DFT results

compound, space group, method, plasma frequency [eV], √⟨v_F²⟩ [×10⁵ m/s], bulk resistivity × electron mean free path [×10⁻¹⁶ Ω m²], "ħω_p,min [eV]", Drude plasma energy (maximum over directions) [eV], best-axis ρλ [×10⁻¹⁶ Ω m²]
Zr3ZnN, #63, r2SCAN meta-GGA, 3.25, 3.18, 17.2, 1.84, 4.67, 9.47